Simulation summary

## In2Mg3 in R-3m, no. 166
DFT-r2SCAN results
bare Drude plasma energy: 7.95 eV
minimum unscreened plasma energy over polarizations: 7.04 eV
lowest bulk plasmon energy: 11.29 eV
LSPR quality factor −ε′/ε″ (λ = 633 nm): 1.6
solar absorptance of an opaque sample: 15 %
luminous transmittance of a 10 nm thick film: 16 %

## BaGe2IrSn in I4mm, no. 107
DFT-r2SCAN results
bare Drude plasma energy: 3.94 eV
minimum unscreened plasma energy over polarizations: 3.73 eV
lowest bulk plasmon energy: 12.99 eV
LSPR quality factor −ε′/ε″ (λ = 633 nm): 0.26
solar absorptance of an opaque sample: 42 %
luminous transmittance of a 10 nm thick film: 36 %

## AgCuIn2 in Amm2, no. 38
DFT-r2SCAN results
bare Drude plasma energy: 8.03 eV
minimum unscreened plasma energy over polarizations: 7.56 eV
lowest bulk plasmon energy: 10.82 eV
LSPR quality factor −ε′/ε″ (λ = 633 nm): 0.98
solar absorptance of an opaque sample: 19 %
luminous transmittance of a 10 nm thick film: 18 %

## MnRh2Sc in Fm-3m, no. 225
DFT-r2SCAN results
bare Drude plasma energy: 4.30 eV
lowest bulk plasmon energy: 9.66 eV
LSPR quality factor −ε′/ε″ (λ = 633 nm): 0.21
solar absorptance of an opaque sample: 44 %
luminous transmittance of a 10 nm thick film: 26 %
avg. Im ε_inter for λ from 800 to 2500 nm: 29

## As2Sb in C2/m, no. 12
r²SCAN+rVV10 results
bare Drude plasma energy: 3.31 eV
minimum unscreened plasma energy over polarizations: 0.73 eV
lowest bulk plasmon energy: 16.72 eV
solar absorptance of an opaque sample: 55 %
luminous transmittance of a 10 nm thick film: 35 %
hyperbolic window width: 0.93 eV

## ZrTiSbAs in P-3m1
DFT-r2SCAN results
bare Drude plasma energy: 2.31 eV
minimum unscreened plasma energy over polarizations: 1.93 eV
lowest bulk plasmon energy: 17.94 eV
solar absorptance of an opaque sample: 47 %
luminous transmittance of a 10 nm thick film: 27 %
hyperbolic window width: 0.00 eV

## cubic Laves phase Cr2Nb
DFT-r2SCAN results
bare Drude plasma energy: 4.04 eV
lowest bulk plasmon energy: 10.47 eV
solar absorptance of an opaque sample: 38 %
luminous transmittance of a 10 nm thick film: 8 %
avg. Im ε_inter for λ from 800 to 2500 nm: 37

## C3NO2Ti6 in C2/m, no. 12
DFT-r2SCAN results
bare Drude plasma energy: 4.32 eV
minimum unscreened plasma energy over polarizations: 3.17 eV
lowest bulk plasmon energy: 12.06 eV
LSPR quality factor −ε′/ε″ (λ = 633 nm): 0.68
solar absorptance of an opaque sample: 42 %
luminous transmittance of a 10 nm thick film: 58 %